| Formula | Space group | Method | Energy separation to the next conduction band at the CBM [eV] | Minimum energy spacing between the highest and second-highest valence bands near the band edge [eV] | Hole effective mass in the lightest direction [m₀] | Largest principal effective mass of holes [m₀] | Magnitude of the exchange splitting of the valence band edge [eV] | Energy separation to the next band at the valence band maximum [eV] |
|---|---|---|---|---|---|---|---|---|
| Zn2BeO3 | Cmc21 | r2SCAN+rVV10 | 4.18 | 0.01 | 1.13 | 3.49 | 0.00 | 0.04 |